DFT results

We ran r2SCAN on tetragonal intermetallic V₄Zn₅ (space group I4/mmm) and found that its field gradient Vzz (V) is -2.54 ×10²¹ V/m², its field gradient's asymmetry (V) is 0.25, its quadrupole coupling size (V) is 3.20 MHz and its highest NQR line (V) is 0.680 MHz.
When tetragonal barium magnesium zinc germanide (Ba₂Mg₃ZnGe₄) (space group P4̄m2) is calculated with r2SCAN, the field gradient Vzz (Ba) is 2.91 ×10²¹ V/m², the field gradient's asymmetry (Ba) is 0.33, the quadrupole coupling size (Ba) is 16.6 MHz, the highest NQR line (Ba) is 8.45 MHz and the field gradient Vzz (Zn) is -0.02 ×10²¹ V/m².
When hexagonal intermetallic Ti₃FeCu₂Al₃ (space group P6̄2m) is calculated with r2SCAN, the field gradient Vzz (Cu) is -0.26 ×10²¹ V/m², the field gradient's asymmetry (Cu) is 0.00, the quadrupole coupling size (Cu) is 1.40 MHz, the highest NQR line (Cu) is 0.702 MHz, the field gradient Vzz (Al) is -1.39 ×10²¹ V/m² and the field gradient's asymmetry (Al) is 0.54.
We ran r2SCAN+U on monoclinic manganese chromium oxide (Mn₃Cr₂O₈) (space group C2/m) and found that its field gradient Vzz (Cr) is 3.54 ×10²¹ V/m², its field gradient's asymmetry (Cr) is 0.10, its quadrupole coupling size (Cr) is 12.8 MHz and its highest NQR line (Cr) is 6.43 MHz.
We ran r2SCAN+rVV10 on K2TlIrBr6 (space group R-3) and found that its field gradient Vzz (Br) is 40.3 ×10²¹ V/m², its field gradient's asymmetry (Br) is 0.01, its quadrupole coupling size (Br) is 301 MHz and its highest NQR line (Br) is 151 MHz.
We ran r2SCAN on MgCoIn2 (space group Imm2) and found that its field gradient Vzz (Mg) is 1.71 ×10²¹ V/m², its field gradient's asymmetry (Mg) is 0.19, its quadrupole coupling size (Mg) is 8.21 MHz, its highest NQR line (Mg) is 2.44 MHz, its field gradient Vzz (Co) is -6.27 ×10²¹ V/m² and its field gradient's asymmetry (Co) is 0.25.
We ran r2SCAN+rVV10 on orthorhombic Y₂(CO₃)₂(C₂O₄)·2H₂O (space group Cmcm) and found that its field gradient Vzz (Y) is 2.85 ×10²¹ V/m², its field gradient's asymmetry (Y) is 0.32, its field gradient Vzz (H) is 3.55 ×10²¹ V/m², its field gradient's asymmetry (H) is 0.14, its quadrupole coupling size (H) is 0.245 MHz and its highest NQR line (H) is 0.192 MHz.
When tetragonal magnesium cadmium zinc selenide (Mg₂CdZnSe₄) (space group I4̄2m) is calculated with r2SCAN+rVV10, the field gradient Vzz (Zn) is -0.44 ×10²¹ V/m², the field gradient's asymmetry (Zn) is 0.00, the quadrupole coupling size (Zn) is 1.31 MHz, the highest NQR line (Zn) is 0.393 MHz, the field gradient Vzz (Se) is 7.78 ×10²¹ V/m² and the field gradient's asymmetry (Se) is 0.99.
When tetragonal intermetallic Mg₃ZrNi₄ (space group P4/mmm) is calculated with r2SCAN, the field gradient Vzz (Zr) is 0.47 ×10²¹ V/m², the field gradient's asymmetry (Zr) is 0.00, the quadrupole coupling size (Zr) is 2.00 MHz and the highest NQR line (Zr) is 0.600 MHz.
When rhombohedral BBrEu₂N₂ (space group R3̄m) is calculated with r2SCAN, the field gradient Vzz (Eu) is 19.6 ×10²¹ V/m², the field gradient's asymmetry (Eu) is 0.00, the quadrupole coupling size (Eu) is 427 MHz, the highest NQR line (Eu) is 128 MHz, the field gradient Vzz (B) is -3.52 ×10²¹ V/m² and the field gradient's asymmetry (B) is 0.00.
When monoclinic BrS₂SbSn (space group P2₁/m) is calculated with r2SCAN+rVV10, the field gradient Vzz (Br) is -18.7 ×10²¹ V/m², the field gradient's asymmetry (Br) is 0.61, the quadrupole coupling size (Br) is 139 MHz and the highest NQR line (Br) is 73.9 MHz.
We ran r2SCAN+U on tetragonal zirconium tungsten oxide (ZrWO₄) (space group I4₁/amd) and found that its field gradient Vzz (Zr) is 1.38 ×10²¹ V/m², its field gradient's asymmetry (Zr) is 0.00, its quadrupole coupling size (Zr) is 5.88 MHz, its highest NQR line (Zr) is 1.76 MHz, its field gradient Vzz (W) is -3.81 ×10²¹ V/m² and its field gradient's asymmetry (W) is 0.00.